r2SCAN+rVV10 shifted to the HSE06 gap predicts that AuInSe₂ (C2) has a refractive index at long wavelengths of 2.85, an electronic permittivity of 8.11, a refractive index at 589 nm of 3.22, a birefringence at long wavelengths of 0.322, a birefringence at 589 nm of 0.435 and an onset of direct absorption at 1 per μm of 2.44 eV.
r2SCAN+rVV10 shifted to the HSE06 gap gives Na₃La₃PaS₈ (R3̄m) a refractive index at long wavelengths of 2.18, an electronic permittivity of 4.75, a refractive index at 589 nm of 2.24, a birefringence at long wavelengths of 0.167, a birefringence at 589 nm of 0.192 and an onset of direct absorption at 1 per μm of 1.87 eV.
r2SCAN+rVV10 shifted to the HSE06 gap predicts that NaBa₂AlP₃ (C2/m) has a refractive index at long wavelengths of 2.78, an electronic permittivity of 7.71, a refractive index at 589 nm of 3.21, a birefringence at long wavelengths of 0.107, a birefringence at 589 nm of 0.222 and an onset of direct absorption at 1 per μm of 1.78 eV.
r2SCAN shifted to the HSE06 gap gives SrPbF₄ (P4/mmm) a refractive index at long wavelengths of 1.64, an electronic permittivity of 2.70, a refractive index at 589 nm of 1.66, a birefringence at long wavelengths of 0.001, a birefringence at 589 nm of 0.002 and a Abbe number of 47.
r2SCAN shifted to the HSE06 gap predicts that Sc₃Cu₃Bi₄ (I4̄3d) has a refractive index at long wavelengths of 5.62, an electronic permittivity of 31.5, a refractive index at 589 nm of 4.43, an onset of direct absorption at 1 per μm of 0.80 eV, a theoretical onset above band gap of 0.21 eV and an onset of direct absorption at 10 per μm of 1.04 eV.
r2SCAN shifted to the HSE06 gap predicts that K₅CmO₅ (C2/m) has a refractive index at long wavelengths of 1.89, an electronic permittivity of 3.58, a refractive index at 589 nm of 2.25, a birefringence at long wavelengths of 0.221, a birefringence at 589 nm of 0.503 and an onset of direct absorption at 1 per μm of 2.00 eV.
r2SCAN shifted to the HSE06 gap predicts that Rb₃Pm(BO₃)₂ (P3̄m1) has a refractive index at long wavelengths of 1.65, an electronic permittivity of 2.72, a refractive index at 589 nm of 1.67, a birefringence at long wavelengths of 0.042, a birefringence at 589 nm of 0.045 and a Abbe number of 53.
r2SCAN shifted to the HSE06 gap + SOC predicts that CsPbI₂Br (I4/mcm) has a refractive index at long wavelengths of 2.35, an electronic permittivity of 5.51, a refractive index at 589 nm of 2.68, a birefringence at long wavelengths of 0.187, a birefringence at 589 nm of 0.303 and an onset of direct absorption at 1 per μm of 1.09 eV.
r2SCAN+rVV10 shifted to the HSE06 gap gives Rb₃Np₂PuSe₆ (C2/m) a refractive index at long wavelengths of 2.37, an electronic permittivity of 5.61, a refractive index at 589 nm of 2.44, a birefringence at long wavelengths of 0.382, a birefringence at 589 nm of 0.512 and an onset of direct absorption at 1 per μm of 1.80 eV.
r2SCAN+rVV10 shifted to the HSE06 gap predicts that C9H8MnO6 (P21) has a refractive index at long wavelengths of 1.72, an electronic permittivity of 2.96, a refractive index at 589 nm of 1.76, a birefringence at long wavelengths of 0.140, a birefringence at 589 nm of 0.141 and a Abbe number of 28.
r2SCAN shifted to the HSE06 gap + SOC predicts that eulytite (Bi₄Si₃O₁₂) has a refractive index at long wavelengths of 1.99, an electronic permittivity of 3.98, a refractive index at 589 nm of 2.05, a Abbe number of 27, an onset of direct absorption at 1 per μm of 4.79 eV and a theoretical onset above band gap of 0.07 eV. In the lab, it shows a refractive index of 2.1 (eulytite, at 589 nm).
r2SCAN+rVV10 shifted to the HSE06 gap predicts that Cu2MgSiTe3S (Cm) has a refractive index at long wavelengths of 2.84, an electronic permittivity of 8.06, a refractive index at 589 nm of 3.29, a birefringence at long wavelengths of 0.153, a birefringence at 589 nm of 0.291 and an onset of direct absorption at 1 per μm of 1.89 eV.
r2SCAN+rVV10 shifted to the HSE06 gap predicts that Cs₂Ni₂PdS₄ (Fmmm) has a refractive index at long wavelengths of 2.45, an electronic permittivity of 5.99, a refractive index at 589 nm of 2.70, a birefringence at long wavelengths of 0.206, a birefringence at 589 nm of 0.232 and an onset of direct absorption at 1 per μm of 2.56 eV.
r2SCAN shifted to the HSE06 gap gives K2Np(PO4)2 (P-3) a refractive index at long wavelengths of 1.59, an electronic permittivity of 2.52, a refractive index at 589 nm of 1.60, a birefringence at long wavelengths of 0.009, a birefringence at 589 nm of 0.009 and a Abbe number of 53.
r2SCAN shifted to the HSE06 gap gives BaGa₄O₇ (Pmn2₁) a refractive index at long wavelengths of 1.76, an electronic permittivity of 3.11, a refractive index at 589 nm of 1.79, a birefringence at long wavelengths of 0.024, a birefringence at 589 nm of 0.025 and a Abbe number of 40.
r2SCAN shifted to the HSE06 gap predicts that Li₂CdNpF₈ (I4̄) has a refractive index at long wavelengths of 1.54, an electronic permittivity of 2.37, a refractive index at 589 nm of 1.55, a birefringence at long wavelengths of 0.023, a birefringence at 589 nm of 0.025 and a Abbe number of 73.
r2SCAN+U shifted to the HSE06 gap gives Cs2SrV3F12 (C2/m) a refractive index at long wavelengths of 1.93, an electronic permittivity of 3.71, a refractive index at 589 nm of 1.34, a birefringence at long wavelengths of 0.792, a birefringence at 589 nm of 0.526 and an onset of direct absorption at 1 per μm of 1.03 eV.
r2SCAN+rVV10 shifted to the HSE06 gap predicts that K₂PdBr₂Cl₂ (Cmmm) has a refractive index at long wavelengths of 1.81, an electronic permittivity of 3.26, a refractive index at 589 nm of 1.86, a birefringence at long wavelengths of 0.289, a birefringence at 589 nm of 0.355 and an onset of direct absorption at 1 per μm of 3.59 eV.
r2SCAN shifted to the HSE06 gap gives Al₂O₃ (P2₁/c) a refractive index at long wavelengths of 1.64, an electronic permittivity of 2.68, a refractive index at 589 nm of 1.65, a birefringence at long wavelengths of 0.026, a birefringence at 589 nm of 0.027 and a Abbe number of 72. Experimentally, Al2O3 (R-3c) has an electronic permittivity of 3.1 (single crystal, 300 K). Experimentally, Al2O3 (phase not stated) has a refractive index of 1.7 (mean value over 0.22-4.5 um) and a size of the birefringence of 0.008.
r2SCAN+rVV10 shifted to the HSE06 gap predicts that MgAl2Te4 (I-4) has a refractive index at long wavelengths of 2.54, an electronic permittivity of 6.47, a refractive index at 589 nm of 2.74, a birefringence at long wavelengths of 0.012, a birefringence at 589 nm of 0.025 and a Abbe number of 10.
r2SCAN+U shifted to the HSE06 gap predicts that AgNi2F6 (P-1) has a refractive index at long wavelengths of 1.73, an electronic permittivity of 2.98, a refractive index at 589 nm of 1.93, a birefringence at long wavelengths of 0.210, a birefringence at 589 nm of 0.418 and an onset of direct absorption at 1 per μm of 2.10 eV.
r2SCAN+rVV10 shifted to the HSE06 gap gives Cs4AtCl3 (Cmmm) a refractive index at long wavelengths of 1.65, an electronic permittivity of 2.71, a refractive index at 589 nm of 1.67, a birefringence at long wavelengths of 0.004, a birefringence at 589 nm of 0.005 and a Abbe number of 33.
r2SCAN shifted to the HSE06 gap predicts that ilmenite-type NaMgCl₃ has a refractive index at long wavelengths of 1.65, an electronic permittivity of 2.71, a refractive index at 589 nm of 1.66, a birefringence at long wavelengths of 0.003, a birefringence at 589 nm of 0.004 and a Abbe number of 50. Experimentally, NaMgCl3 (phase not stated) has a refractive index of 1.604 (at 589 nm, middle principal value).
r2SCAN+rVV10 shifted to the HSE06 gap predicts that Cs₃ScU₂Te₆ (C2/m) has a refractive index at long wavelengths of 2.62, an electronic permittivity of 6.86, a refractive index at 589 nm of 2.32, a birefringence at long wavelengths of 0.334, a birefringence at 589 nm of 0.167 and an onset of direct absorption at 1 per μm of 1.19 eV.